Simulation summary

Calculations on InPd2Ti (P4/mmm) with DFT-PBEsol yield a unit cell volume (Z = 1) of 65.44 Å³ and a volume per atom of 16.36 Å³.

With r²SCAN0, we obtain for BeMg2Te4Zn (P-42m) a unit cell volume (8 atoms) of 233.0 Å³ and a volume per atom of 29.12 Å³.

With r²SCAN+D3(BJ), we obtain for Na2La2Si3O10 (I4/mmm) a unit cell volume (Z = 2) of 361.3 Å³.

Calculations on Hf3O8Sn (C222) with LAK yield a unit cell volume (24 atoms) of 336.3 Å³.